Simulation summary

## B2 Cu1 O6 Pb2 (space group No. 14)
r2SCAN+U results
energy above hull: 0.0 meV/atom
density: 7.08 g/cm³
formation energy with spin-orbit coupling: -1.839 eV/atom
observed: density = 7.172 g/cm³ (X-ray density)

## La47MgNi15O (space group Cm)
r²SCAN results
volume: 30 Å³ per atom

## 6H-CdI2 (space group P3m1)
r2SCAN+rVV10 results
energy of formation: -0.7 eV per atom
observed: CdI2 (hexagonal): formation enthalpy = -203.3 kJ/mol (298 K)

## Mg2SnO4 (space group P4122)
r2SCAN+U, scaled to measurement results
energy of Mn²⁺'s emission from r2SCAN+U: 2.53 eV

## Be5 Rh6 Ta1 (space group No. 71)
r²SCAN results
states at Fermi level with spin-orbit coupling: 0.23 per eV per atom
cohesive energy with spin-orbit coupling: 5.51 eV/atom

## Cl6 Cs2 Cu2 Mn1 (space group No. 12)
r2SCAN+U+rVV10 results
Neel temperature: 4.8 K
mean field temperature: 10 K
Curie Weiss temperature: -27 K
magnon bandwidth: 1.9 meV
fastest magnon speed: 1.5 km/s
slowest magnon speed: 0.23 km/s

## Ca2 Eu1 P2 (space group No. 164)
HSE results
calculated band gap: 1.2 eV

## Ge1 Rh1 Ti1 (space group No. 46)
r²SCAN results
magnetisation: 0.14 T
spin polarisation at Fermi level: 4 %

## Ge4 Pb3 S3 Se4 (space group No. 160)
BLYP results
volume: 28 Å³ per atom

## face-centered cubic metallic lead
PBEsol + SOC results
resistivity at 300 K: 22 μΩ cm
observed: resistivity = 20.648 μΩ cm (fcc, 293 K)

## Ce2 Cu1 O4 (space group No. 139)
MACE-MPA-0 (machine-learned potential) results
volume: 13 Å³ per atom

## half-Heusler HfCoSb
HSE06+D3 results
calculated least direct gap: 2.66 eV

## C₂₈H₂₆N₂O₄Ti (space group No. 5)
r2SCAN+rVV10 shifted to the HSE06 gap results
onset of direct absorption at 1 per μm: 2.83 eV
calculated onset above band gap: 0.04 eV
onset of direct absorption at 10 per μm: 3.92 eV
direct absorption at 589 nm: 0.00 per μm
efficiency of an ideal solar cell 0.5 μm thick by direct absorption: 2.9 %

## Mg1 Rh5 V4 (space group No. 123)
r²SCAN results
shear modulus: 90.1 GPa
Young's modulus: 234 GPa
Poisson ratio: 0.30
density: 8.88 g/cm³
hydrostatic bulk modulus: 197 GPa
universal anisotropy index: 0.75

## La1 O28 W9 (space group No. 183)
r2SCAN+U results
electrons per atom (filled shells, La 5d): 1.2
band centre from the Fermi level (filled shells, La 5d): -4.10 eV
electrons per atom (filled shells, La 4f): 0.4
band centre from the Fermi level (filled shells, La 4f): -2.29 eV
electrons per atom (filled shells, W 5d): 3.0
band centre from the Fermi level (filled shells, W 5d): -6.82 eV

## D022 TaPd₃ (space group No. 139)
r²SCAN results
highest phonon energy: 29 meV

## Cu1 Sb1 Yb1 (space group No. 194)
r²SCAN results
mean Bader charge (Yb): 1.41 e
mean Bader charge (Cu): -0.30 e
mean Bader charge (Sb): -1.11 e

## C₆H₄Cu₂N₄S₂ (space group No. 14)
r2SCAN+rVV10 and r2SCAN results
hole Frohlich coupling: 1.36
hole polaron binding: 30 meV
hole polaron mass: 2.4 m_e
mean longitudinal polar phonon: 22 meV

## HfTiGe2Sb2 (space group P4mm)
r²SCAN results
field gradient Vzz (Hf): -3.81 ×10²¹ V/m²
field gradient's asymmetry (Hf): 0.00
quadrupole coupling size (Hf): 310 MHz
highest NQR line (Hf): 66.5 MHz
field gradient Vzz (Ti): -1.85 ×10²¹ V/m²
field gradient's asymmetry (Ti): 0.00

## Ca6 S5 Te1 (space group No. 12)
r²SCAN results
lowest optical phonon at the zone centre (negative if imaginary): 102.5 cm⁻¹

## scheelite-type strontium molybdate(VI), F substituting for O
r2SCAN with HSE06 band edges results
unpaired electrons (charge +1): 0.00
unpaired electrons (charge 0): 1

## Cu8 In3 Mg1 (space group No. 160)
r²SCAN results
mean Bader basin volume (Mg): 5.9 Å³
mean Bader basin volume (Cu): 13.9 Å³
mean Bader basin volume (In): 18.6 Å³

## Rb4CrS4 (space group P42/nmc)
r2SCAN+rVV10 results
mean electron mass: 2.90 electron masses

## Nb4 Rh5 V1 (space group No. 123), under biaxial strain of -0.75% in the (001) plane
GGA-PBEsol results
density of states within about 0.2 eV of the Fermi level: 0.893 states/eV per atom
mean in-plane stress, positive in tension: -2.918 GPa

## Na3ZnIn3Cl8 (space group R-3m)
r2SCAN+rVV10 results
energy above hull: 67 meV/atom
cohesive energy: 3.05 eV/atom
density: 3.17 g/cm³

## Ba4Sn2Sb5 (space group P2/m)
PET-OMat-S (machine-learned potential) results
remark: without LO-TO splitting
top optical phonon: 146 cm⁻¹

## Ba1 Ga2 Ge2 O8 (space group No. 14), Ba monovacancy, defect formation energy minimized over growth conditions
r2SCAN with HSE06 band edges results
formation energy with Fermi level in mid gap: 3.69 eV

## Nb9 Ni2 S6 (space group No. 189)
r2SCAN+rVV10 results
volume: 18 Å³ per atom

## In2 O6 Sn1 Zn1 (space group No. 146)
MACE-MPA-0 (machine-learned potential) results
elastic constant C44: 44.93 GPa
Poisson's ratio (Hill average): 0.330
longitudinal speed of sound in a polycrystal: 5.587 km/s
transverse speed of sound in a polycrystal: 2.812 km/s
elastic Debye temperature: 404.5 K

## Z-phase NbCrN
PBEsol+DMFT results
largest lasting moment of a d shell in the paramagnet: 0.148 μB
largest instantaneous moment of a d shell: 1.913 μB
mass enhancement of the quasiparticles: 1.219

## Mn1 Rh2 Zn1 (space group No. 123)
r²SCAN results
field gradient Vzz (Mn): 0.14 ×10²¹ V/m²
field gradient's asymmetry (Mn): 0.19
quadrupole coupling size (Mn): 1.14 MHz
highest NQR line (Mn): 0.338 MHz
field gradient Vzz (Rh): -3.77 ×10²¹ V/m²
field gradient's asymmetry (Rh): 0.93

## InGaP (In content 87.5%)/In₀.₂₅Ga₀.₇₅As₀.₆₈₇₅P₀.₃₁₂₅ heterostructure on a (001) InP substrate
HSE06 + SOC results
electron barrier from the first layer into the second: -0.105 eV
hole barrier from the first layer into the second: -0.428 eV
calculated first layer's gap: 1.345 eV
calculated second layer's gap: 0.812 eV